formula & symmetry & method & remark & result \\
\hline
Cd2Ge2PAs3 & C2 & r²SCAN & - & unit cell volume 392.8 Å³; number of atoms in the cell 16; volume per atom 24.55 Å³ \\
Zr3Co8Al & R3m & r²SCAN & - & unit cell volume (hexagonal axes, Z = 3) 485.3 Å³; volume per atom 13.48 Å³ \\
TiNbGe2Si2 & C2 & GGA-PBEsol & - & unit cell volume (12 atoms) 178.7 Å³; volume per atom 14.89 Å³ \\
zinc silicofluoride & R-3 & r2SCAN+rVV10 & - & unit cell volume (hexagonal axes) 255.1 Å³; number of formula units Z 3 \\
Ga27As25N2 & P1 & r²SCAN & - & unit cell volume (Z = 1) 1171 Å³; volume per atom 21.68 Å³ \\
Hg3Se2Te & Cm & PET-OMAD-S+D3(BJ) (machine-learned potential) & - & unit cell volume 356.0 Å³; number of formula units Z 2 \\
SrZrSb & I4/mmm & MACE-MPA-0 (machine-learned potential) & - & unit cell volume 353.2 Å³; number of formula units Z 4 \\
Ca2PtPd & P4/mmm & optB88-vdW & doubtful: it relaxed to a cell whose proportions differ from the given one's by over 8% & unit cell volume 85.37 Å³; number of formula units Z 1 \\
ScGe2SbTe5 & P3m1 & rev-vdW-DF2 & - & unit cell volume 262.3 Å³; number of atoms in the cell 9 \\
NaAlOSe & Pmc21 & r²SCAN & - & unit cell volume 155.9 Å³; number of formula units Z 2 \\
IrCoSi2 & Pmn21 & PET-OMat-S (machine-learned potential) & - & unit cell volume 105.8 Å³; number of formula units Z 2 \\
WMoS2Se2 & Cm & GFN1-xTB (tight binding) & doubtful: it relaxed to a cell whose proportions differ from the given one's by over 8% & unit cell volume (24 atoms) 434.0 Å³ \\
ZrAs2O6 & R-3 & r²SCAN & - & unit cell volume (hexagonal axes, 27 atoms) 450.4 Å³; volume per atom 16.68 Å³ \\
ScAlN2 & Pmmn & r²SCAN & - & unit cell volume 79.31 Å³; number of formula units Z 2 \\
high tridymite (silicon dioxide) & - & GGA-PBEsol & - & unit cell volume (12 atoms) 205.0 Å³; volume per atom 17.09 Å³ \\
Mn2B3 & Cmcm & r²SCAN & - & unit cell volume (Z = 4) 163.2 Å³; volume per atom 8.160 Å³ \\
infinite-layer SrCuO2 & P4/mmm & vdW-DF & - & unit cell volume (Z = 1) 57.16 Å³ \\
MoMnAs & P4/nmm & GGA-PBEsol & not the ground state & unit cell volume 89.39 Å³; number of formula units Z 2; volume per atom 14.90 Å³ \\
As3S6I & P-1 & r2SCAN+D4 & - & unit cell volume 564.6 Å³; number of atoms in the cell 20 \\
CsKIn2O2 & P1 & SOGGA & - & unit cell volume 147.8 Å³; number of formula units Z 1 \\
Hf2Fe3As2 & R3m & MACE-MPA-0+D3(BJ) (machine-learned potential) & - & unit cell volume (hexagonal axes) 294.8 Å³; number of formula units Z 3 \\
uranium nitride chloride & P4/nmm & vdW-DF2 & - & unit cell volume (Z = 2) 118.4 Å³ \\
Sr2ZrTiO6 & P4/mmm & revPBE & - & unit cell volume (10 atoms) 136.0 Å³ \\
Sr4Sn3O10 & I4/mmm & r²SCAN & - & unit cell volume (Z = 2) 475.0 Å³ \\